Fm-3m NaCl(110) on Pm-3m KMgH3(110), fit 3 | r2SCAN+rVV10 | ideal work of separation 0.660 J m-2 | minimum distance across the interface d_min 2.00 Å | interfacial dipole -0.889 eV
rhombohedral Cd2AlBiO6 (space group R3, No. 146) | GGA-PBEsol | wavenumber of the lowest-lying optical phonon at the Brillouin zone centre (negative if imaginary) 104.8 cm-1
orthorhombic FeCm2SbO7 (space group Imma, No. 74) | r2SCAN+U | average Bader volume per Fe atom 8.0 Å3 | Bader basin volume averaged over Cm sites 16.7 Å3 | average Bader volume per Sb atom 9.1 Å3 | average Bader volume per O atom 13.0 Å3
tetragonal V5Ga3 (space group I-4m2, No. 119), (100) surface, 5.5 Å thick layer | r2SCAN+SOC | workfunction 4.54 eV